Simulation summary

Crystal; Symmetry; Functional; Remark; Result
orthorhombic Au9Li; Pmmm, #47; r2SCAN; -; "cell volume 171.9 Å³; number of formula units Z 1"
orthorhombic CsCu2S2; Pnnm, #58; rev-vdW-DF2; -; "unit cell volume 225.2 Å³; number of atoms in the cell 10"
hexagonal aluminium antimonide; P6_3/mmc, #194; r2SCAN; -; "conventional cell volume 93.44 Å³; number of formula units Z 2"
monoclinic Au2ZnSiSe2S2; C2, #5; optB86b-vdW; doubtful: this method may have relaxed the cell to another structure than the given one; "conventional cell volume 356.7 Å³; number of formula units Z 2; volume per atom 22.30 Å³"
trigonal YAl2Si2; P-3m1, #164; PBEsol; -; "unit cell volume 98.15 Å³; number of formula units Z 1"
tetragonal CaRu2SiP; I4mm, #107; revTPSS; -; "volume of the conventional unit cell 161.2 Å³; number of atoms in the cell 10"
monoclinic YAl3N4; C2/m, #12; SevenNet-0+D3(BJ) (machine-learned potential); -; unit cell volume (16 atoms) 163.2 Å³
monoclinic Ag2Cu3Al5; C2/m, #12; PET-OMAD-S (machine-learned potential); -; "unit cell volume 298.7 Å³; number of formula units Z 2"
tetragonal silver indium diselenide; -; PBEsol; -; "cell volume 436.6 Å³; number of formula units Z 4; volume per atom 27.29 Å³"
cubic Li2PdSb; F-43m, #216; PBE; -; "volume of the unit cell 266.0 Å³; number of formula units Z 4; volume per atom 16.63 Å³"
Cs4Au4Hg; P-3m1; PBE; -; "volume of the unit cell 499.2 Å³; number of formula units Z 1"
WC-type niobium mononitride; -; LDA; -; cell volume (2 atoms) 21.38 Å³
rhombohedral KBrF2; R-3m, #166; r2SCAN; -; volume of the conventional unit cell (hexagonal axes, 12 atoms) 285.2 Å³
YHCl2; P63/mmc; rVV10; -; conventional cell volume (8 atoms) 157.5 Å³
monoclinic CsRbH4N2; Pm, #6; PBEsol; -; "volume of the conventional unit cell 128.3 Å³; number of formula units Z 1"
Sn2Ge3Se5; C2/m; PBE; -; "unit cell volume 496.8 Å³; number of atoms in the cell 20"
rhombohedral KNaO6At2; R3, #146; r2SCAN; -; "cell volume V (hexagonal axes) 483.2 Å³; number of formula units Z 3"
rhombohedral BiSbBr6; R3, #146; PET-OMAD-S+D3(BJ) (machine-learned potential); -; volume of the conventional unit cell (hexagonal axes, Z = 3) 753.2 Å³
rhombohedral LiCa2AgBr6; R3, #146; PBEsol+D3(BJ); -; volume of the conventional unit cell (hexagonal axes, Z = 3) 797.5 Å³
trigonal CaSn2N2; P-3m1, #164; r2SCAN+rVV10; -; "volume of the conventional unit cell 88.60 Å³; number of atoms in the cell 5"
monoclinic Ba3Ag4; C2/m, #12; r2SCAN; -; "unit cell volume 942.8 Å³; number of atoms in the cell 28; volume per atom 33.67 Å³"
CoNi7; I4/mmm; EAM (force field); -; "cell volume V (Z = 2) 174.9 Å³; volume per atom 10.93 Å³"
trigonal PdZnSb2; P-3m1, #164; AM05; -; cell volume V (4 atoms) 84.04 Å³
monoclinic Gd3Pd7P4; C2/m, #12; r2SCAN; -; "unit cell volume 472.1 Å³; number of atoms in the cell 28"
Ag3Zn3Ge2; Pmm2; r2SCAN+D3(BJ)-ATM; -; "cell volume 130.4 Å³; number of atoms in the cell 8"
orthorhombic Ti2GeO; Cmmm, #65; PBEsol; -; "volume of the unit cell 112.3 Å³; number of atoms in the cell 8"
rhombohedral Ce2CdHgO6; R32, #155; CHGNet 0.3.0+D3(BJ) (machine-learned potential); -; "unit cell volume (hexagonal axes) 462.9 Å³; number of atoms in the cell 30; volume per atom 15.43 Å³"
delafossite LaCuO2; R-3m, #166; LDA; -; "unit-cell volume (hexagonal axes) 207.3 Å³; number of atoms in the cell 12"
orthorhombic magnesium cobaltite; Cmcm, #63; r2SCAN; -; "unit cell volume (Z = 4) 238.6 Å³; volume per atom 8.520 Å³"
monoclinic GaAlTe3; Cc, #9; PBEsol; -; unit cell volume (20 atoms) 619.1 Å³
monoclinic Mg2Cd4TeSSe4; C2/m, #12; N12; -; "volume of the conventional unit cell 531.5 Å³; number of atoms in the cell 24; volume per atom 22.14 Å³"
trigonal HgPtTe2Cl2; P3_121, #152; r2SCAN+rVV10; -; "cell volume 488.7 Å³; number of atoms in the cell 18; volume per atom 27.15 Å³"